Computed values

At the hybrid DFT (HSE06) level, the (10$\bar{1}$0) surface plane of wurtzite AlSb (AlSb-terminated, with AlSb beneath, from the bulk band edges) shows a surface ionization energy of 5.1 eV. When AlSb (F-43m) is measured, the surface ionisation energy is 5.2 eV.